We ran r2SCAN+rVV10 on C6H4CsNO3 in P21/c, no. 14 and found that its second-order elastic constant C44 is 2.6 GPa, its second-order elastic constant C55 is 5.9 GPa, its second-order elastic constant C66 is 10.0 GPa, its second-order elastic constant C15 is -3.2 GPa, its second-order elastic constant C25 is -1.3 GPa and its second-order elastic constant C35 is -0.5 GPa. We ran DFT (r2SCAN) on Al2Au2Th in P4/nmm, no. 129 and found that its second-order elastic constant C11 is 202 GPa, its second-order elastic constant C12 is 70.5 GPa, its second-order elastic constant C13 is 103 GPa, its second-order elastic constant C33 is 175 GPa, its second-order elastic constant C44 is 67.2 GPa and its second-order elastic constant C66 is 48.7 GPa. We ran DFT (r2SCAN) on Bi3O5 in P-1, no. 2 and found that its second-order elastic constant C45 is 4.0 GPa, its second-order elastic constant C46 is 2.4 GPa and its second-order elastic constant C56 is 8.2 GPa. We ran DFT (r2SCAN) on SnCdF6 in R-3, no. 148 and found that its second-order elastic constant C11 is 32.7 GPa, its second-order elastic constant C12 is -3.3 GPa, its second-order elastic constant C13 is 18.9 GPa, its second-order elastic constant C33 is 54.4 GPa, its second-order elastic constant C44 is 31.8 GPa and its second-order elastic constant C14 is -14.9 GPa. When Y2Nb3Ge4 in Pnma is calculated with DFT (r2SCAN), the second-order elastic constant C44 is 103 GPa, the second-order elastic constant C55 is 87.5 GPa and the second-order elastic constant C66 is 84.4 GPa. We ran r2SCAN+rVV10 on Ho21Cs6S34Cl in C2/m, no. 12 and found that its second-order elastic constant C46 is -1.8 GPa. We ran r2SCAN+U on NiMgGeO4 in Imma, no. 74 and found that its second-order elastic constant C44 is 121 GPa, its second-order elastic constant C55 is 108 GPa and its second-order elastic constant C66 is 44.5 GPa. When FeOTe in Pmma is calculated with r2SCAN+rVV10, the second-order elastic constant C11 is 188 GPa, the second-order elastic constant C12 is 18.8 GPa, the second-order elastic constant C13 is 177 GPa, the second-order elastic constant C22 is 127 GPa, the second-order elastic constant C23 is 30.2 GPa and the second-order elastic constant C33 is 281 GPa. When Li6Si2O7 in P-421m is calculated with DFT (r2SCAN), the second-order elastic constant C11 is 174 GPa, the second-order elastic constant C12 is 75.9 GPa, the second-order elastic constant C13 is 46.2 GPa, the second-order elastic constant C33 is 127 GPa, the second-order elastic constant C44 is 58.1 GPa and the second-order elastic constant C66 is 94.9 GPa. When AuAg2Mg2 in C2/m, no. 12 is calculated with DFT (r2SCAN), the second-order elastic constant C46 is -3.7 GPa. We ran DFT (r2SCAN) on Ru2TaSc in Fm-3m, no. 225 and found that its second-order elastic constant C11 is 424 GPa, its second-order elastic constant C12 is 118 GPa and its second-order elastic constant C44 is 89.9 GPa. When defect chalcopyrite Ga2CdTe4 is calculated with r2SCAN+rVV10 and r2SCAN, the second-order elastic constant C16 is 0.2 GPa. We ran DFT (r2SCAN) on CuTi3N in Cmcm, no. 63 and found that its second-order elastic constant C11 is 340 GPa, its second-order elastic constant C12 is 116 GPa, its second-order elastic constant C13 is 98.6 GPa, its second-order elastic constant C22 is 258 GPa, its second-order elastic constant C23 is 109 GPa and its second-order elastic constant C33 is 338 GPa. When RhLa3Si2 in Pnma, no. 62 is calculated with DFT (r2SCAN), the second-order elastic constant C11 is 103 GPa, the second-order elastic constant C12 is 41.9 GPa, the second-order elastic constant C13 is 44.4 GPa, the second-order elastic constant C22 is 105 GPa, the second-order elastic constant C23 is 55.3 GPa and the second-order elastic constant C33 is 64.5 GPa. We ran DFT (r2SCAN) on ScIrAl2 in Cmcm and found that its second-order elastic constant C44 is 62.3 GPa, its second-order elastic constant C55 is 92.8 GPa and its second-order elastic constant C66 is 38.4 GPa. When Ga2Ru in Fddd, no. 70 is calculated with DFT (r2SCAN), the second-order elastic constant C44 is 73.6 GPa, the second-order elastic constant C55 is 123 GPa and the second-order elastic constant C66 is 93.9 GPa.